Computed values

Calculations on SiSe2 [P42/nmc, no. 137] with HSE06+D3 yield a unit-cell volume (6 atoms) of 139.7 Å³. With DFT-LDA, we obtain for cubic BAs [F-43m] a unit cell volume of 107.0 Å³, a number of atoms in the cell of 8 and a volume per atom of 13.38 Å³. With DFT-LDA, we obtain for Cs2SnCl6 [Fm-3m, no. 225] a volume of the conventional unit cell of 995.2 Å³ and a number of formula units Z of 4. With r2SCAN meta-GGA, we obtain for Nb2CP MAX phase a conventional cell volume (8 atoms) of 109.3 Å³. Calculations on C14H4S12 [P-1, no. 2] with r2SCAN+D3(BJ) yield a unit cell volume (30 atoms) of 454.3 Å³. Calculations on CsZnI3 [Cmc21, no. 36] with DFT (PBEsol) yield a volume of the unit cell (Z = 4) of 843.9 Å³. With r2SCAN meta-GGA, we obtain for CsCl-type IrGa a unit-cell volume of 27.72 Å³ and a number of atoms in the cell of 2. With r2SCAN+rVV10, we obtain for K2ZnTe2 [Ibam] a unit cell volume of 697.0 Å³ and a number of formula units Z of 4. Calculations on Ti3AlGe [Pm-3m, no. 221] with PET-OMAD-S (machine-learned potential) yield a unit cell volume of 99.49 Å³ and a number of atoms in the cell of 5. Calculations on Sr2NiZnN [P4/mmm, no. 123] with PET-OMat-S (machine-learned potential) yield a unit cell volume of 106.8 Å³ and a number of atoms in the cell of 5. Calculations on Mn2O3 [Cc, no. 9] with r2SCAN+U+rVV10 yield a unit cell volume of 205.4 Å³ and a number of atoms in the cell of 20. Calculations on Ba3B6Sn2O16 [P-1, no. 2] with MACE-MPA-0 (machine-learned potential) yield a unit-cell volume (27 atoms) of 350.5 Å³ and a volume per atom of 12.98 Å³. With r2SCAN meta-GGA, we obtain for Li5ON [R-3m, no. 166] a cell volume V (hexagonal axes, Z = 6) of 348.6 Å³. With DFT-LDA, we obtain for CoNiSn2 [P4/mmm] a unit cell volume of 59.22 Å³ and a number of formula units Z of 1. Calculations on WNb [P42/mmc, no. 131] with r2SCAN meta-GGA yield a volume of the conventional unit cell (8 atoms) of 137.1 Å³ and a volume per atom of 17.14 Å³. Calculations on LuPaO4 [R-3m, no. 166] with r2SCAN meta-GGA yield a cell volume V (hexagonal axes) of 228.1 Å³ and a number of atoms in the cell of 18. Calculations on In3GaSb4 [P-43m, no. 215] with DFT (PBEsol) yield a unit cell volume of 263.9 Å³ and a number of formula units Z of 1. With DFT (PBEsol), we obtain for CsZnScF6 [P312] a unit-cell volume (Z = 1) of 166.4 Å³ and a volume per atom of 18.49 Å³. Calculations on RuWO5 [P4/mmm, no. 123] with MACE-MPA-0 (machine-learned potential) yield a conventional cell volume of 245.1 Å³ and a number of atoms in the cell of 14. With r2SCAN meta-GGA, we obtain for Ti4AlC2N3 [R3m, no. 160] a cell volume V (hexagonal axes) of 287.0 Å³ and a number of formula units Z of 3. With r2SCAN+U, we obtain for Ni8TiSn7(BO3)16 [R-3, no. 148] a conventional cell volume (hexagonal axes, Z = 3) of 2258 Å³. With DFT (PBEsol), we obtain for Hf2Cu2SnSiP2 [P-4m2, no. 115] a conventional cell volume of 125.1 Å³, a number of formula units Z of 1 and a volume per atom of 15.63 Å³. With r2SCAN+D3(BJ), we obtain for WMoSe4 [P-6m2] a volume of the conventional unit cell (6 atoms) of 123.0 Å³. Calculations on Hf6IrGa2 [P-62m, no. 189] with r2SCAN meta-GGA yield a unit cell volume of 177.9 Å³, a number of formula units Z of 1 and a volume per atom of 19.77 Å³.